Calculated properties

Q: What does DFT (r2SCAN) give for AlGeV in #129?
A: The absorptive part ε_2 of the interband dielectric function averaged from 800 to 2500 nm is 17.

Task: estimate the DFT (PBEsol) result for MgNiP in #194.
Answer: formation energy -0.59 eV/atom